Q: What does r2SCAN give for Ga3 Pt2 Sr3 [Cmcm, No. 63]?
A: The 4d-projected local density of states at the Fermi level per eV per strontium atom is 0.37, the 5d-projected local density of states at the Fermi level per eV per platinum atom is 0.23, the 4s-projected local density of states at the Fermi level per eV per gallium atom is 0.038 and the 4p-projected local density of states at the Fermi level per eV per gallium atom is 0.69.

Task: estimate the r²SCAN+U result for Mn1 O4 Rh1 [Cmmm, No. 65].
Answer: 3d-projected local density of states at the Fermi level per eV per manganese atom 0.11, 4d-projected local density of states at the Fermi level per eV per rhodium atom 0.77 and 2p-projected local density of states at the Fermi level per eV per oxygen atom 0.22